Simulation summary

half-Heusler MnPdSb by r2SCAN meta-GGA → Bader partial charge averaged over Mn sites 0.91 e, Bader partial charge averaged over Pd sites -0.90 e, Bader partial charge averaged over Sb sites -0.01 e
AlHf2NbO8 (I-4m2, no. 119) by SevenNet-l3i5 (machine-learned potential) (remark: without LO-TO splitting) → highest-frequency Γ mode without LO–TO splitting 993 cm⁻¹
Sn2BO3Br (P321, no. 150) by MACE-MPA-0 (machine-learned potential) → E_form -1.73 eV per atom
Pd3V2S8 (P-3m1) by r2SCAN+rVV10 → ⟨V_Bader⟩(Pd) 16.8 Å^3, ⟨V_Bader⟩(V) 9.4 Å^3, ⟨V_Bader⟩(S) 26.8 Å^3
ZnIn2Te4 (I-4), holes by r2SCAN with spin–orbit coupling → S at carrier concentration 1e+18 cm⁻³ and T = 900 K 625 μV K⁻¹, S at carrier concentration 1e+19 cm⁻³ and T = 900 K 432 μV K⁻¹, S at carrier concentration 1e+20 cm⁻³ and T = 900 K 243 μV K⁻¹, S at carrier concentration 1e+21 cm⁻³ and T = 900 K 96 μV K⁻¹
Sr2PbSnO6 (P21/c) by r2SCAN meta-GGA → Sn 5p orbital occupancy per atom 0.9, centroid of the occupied Sn 5p PDOS (E_VBM = 0) -3.15 eV, O 2p orbital occupancy per atom 5.1, centroid of the occupied O 2p PDOS (E_VBM = 0) -1.42 eV
InS (R3m, no. 160) by HSE06 with spin–orbit coupling → intrinsic a-axis thermopower at 900 K -789 μV K⁻¹
Au3Sn4 (C2/m), (100) surface, 11.3 Å film by r2SCAN meta-GGA → density of states within about 0.2 eV of the Fermi energy 0.369 states/eV per atom
calcium ferrite-type CaAl2O4, evaluated at temperature T = 300 K by r2SCAN meta-GGA → κL along a in a single 100 nm grain 7.4 W/(m K), intragrain lattice thermal conductivity along b for a grain size of 100 nm 18 W/(m K), κL ∥ c (within one 100 nm grain) 6.6 W/(m K)
CdGePSb (Cc, no. 9), P1 ordering, 67% unlike pairs by r2SCAN meta-GGA → calculated density 5.261 g cm⁻³, mean distance to the closest neighbouring atom 2.479 Å
monoclinic Gd2MoO6 (010), terminated by 2 O, with 2 O, 2 O and 3 Gd beneath by r2SCAN meta-GGA → occupied surface-state energy relative to the VBM 0.48 eV, mean of the two principal surface stresses (tension positive) 0.9 N/m
Y4C7 (P21/c), Al on C's site, site 4e at 0.3 0.65 0.24, in the growth that favours it most by r2SCAN with HSE06 band edges → midgap formation energy 3.14 eV
Ca4Ni4Sn3 (Cmcm) by r2SCAN meta-GGA → N(EF) with SOC 0.49 per eV per atom
arsenopyrite-type RhSb2, evaluated at temperature T = 600 K by r2SCAN meta-GGA → κ_lat 7.6 W/(m K), kL (no isotope scattering) 7.7 W/(m K), lattice thermal conductivity κL for 100 nm grains 5.0 W/(m K), lattice component of thermal diffusivity 4.1 mm²/s, volumetric heat capacity at constant volume 1.85 MJ/(m³ K), anharmonic phonon linewidth as a percentage of phonon frequency (weighted by heat capacity) 0.80
TiSi3C4 (P3m1), +2.4% uniaxial strain along [0001] by PET-OMAD-S (machine-learned potential) → mean κ_lat (T = 300 K) 129.4 W/(m K), κL (⊥ c, 300 K) 166.8 W/(m K), c-axis phonon thermal conductivity κph at T = 300 K 54.83 W/(m K), Tr(κL)/3 at 300 K with zero isotopic mass variance 144.5 W/(m K)
YNiZnGe2 (I-4m2, no. 119) by r2SCAN meta-GGA → Ge 4s orbital occupancy per atom 1.4, centroid of the occupied Ge 4s PDOS (EF = 0) -9.64 eV, Ge 4p orbital occupancy per atom 3.3, centroid of the occupied Ge 4p PDOS (EF = 0) -3.80 eV